First-principles data

At the r2SCAN+rVV10 level, Rb₄GeSiSe₆ (#8) shows a computed bandgap of 1.96 eV. According to DFT-r2SCAN, Mg₃Pd₃In (#166) has a bulk resistivity times mean free path along the axis where the product is largest of 13.6 ×10⁻¹⁶ Ω m². At the r2SCAN+rVV10 level, amorphous Zn57Si22Sn21 oxide (remark: a learned potential made the glass) shows a k_min(300 K) in the Cahill-Pohl model of 0.98 W/mK, a glass-limit thermal conductivity from Cahill's formula for T ≫ ΘD of 1.1 W/mK, a speed of sound (longitudinal) of 5.31 km/s and a transverse elastic wave velocity of 2.67 km/s. According to GW (G0W0 from r2SCAN), La₆TeO₁₂ (#148) has a computed direct gap Eg^dir of 5.38 eV, a Z factor at the valence band edge of 0.77, a spectral weight of the quasiparticle peak at the CBM of 0.81, a bandgap calculated with spin–orbit coupling (SOC) of 5.18 eV and a computed minimum vertical band gap in the presence of SOC of 5.38 eV. According to DFT-r2SCAN, the dilute limit of As doping in Nb₄AlC₃ (#194) has a solution energy of As on the C site of 2.16 eV, a C-site substitutional solution enthalpy of As at solute saturation of 3.33 eV and a volume change per As atom substituting for C of 13.5 Å3. According to DFT-r2SCAN, ScMg₃Zr₃ (#176) has an optical reflectivity R at 450 nm of 59 %, an optical reflectivity R at 550 nm of 57 %, an optical reflectivity R at 633 nm of 58 % and an optical reflectivity R at 650 nm of 57 %. According to r2SCAN+rVV10, C₁₄H₁₀CuN₆O₄ (#9) has an elastic modulus c44 of 5.6 GPa, an elastic modulus c55 of 6.2 GPa, an elastic modulus c66 of 10.9 GPa, an elastic modulus c15 of 2.6 GPa, an elastic modulus c25 of -2.1 GPa and an elastic modulus c35 of 2.4 GPa. At the DFT-r2SCAN level, RhCuGe (#129) shows a rhodium electric field gradient (Vzz) of -0.20 ×10²¹ V/m², a Rh-site field-gradient asymmetry parameter of 0.00, a copper electric field gradient (Vzz) of 0.52 ×10²¹ V/m², a Cu-site field-gradient asymmetry parameter of 0.00, a magnitude of e²qQ/h at the Cu site of 2.75 MHz and a highest-frequency Cu NQR line of 1.38 MHz. According to DFT-r2SCAN, Y₁₂Co₆Ge (#204) has a nearest-neighbour spacing d(Co–Co) of 2.15 angstrom, an Y–Co nearest-neighbor distance of 2.70 angstrom and an Y–Ge nearest-neighbor distance of 3.44 angstrom. At the r2SCAN+rVV10 level, Fr2LiVS4 (Fddd) shows a formation energy relative to the convex hull of 0.0 meV per atom, a mass per unit volume of 4.19 g/cm³ and a formation energy with SOC of -1.387 eV/atom. According to DFT-r2SCAN, Ca₃Ag₂Zn (#65) has an elastic modulus c44 of 19.4 GPa, an elastic modulus c55 of 19.6 GPa and an elastic modulus c66 of 12.8 GPa. At the r2SCAN+rVV10 level, RaPdCl₅ (#71) shows a Pd–Cl nearest-neighbor distance of 2.32 angstrom and a Ra–Cl nearest-neighbor distance of 3.34 angstrom.